DFT-PBEsol predicts that AgMg2GaSe4 (space group #121) has a long-wavelength refractive index (mean over directions) of 2.550.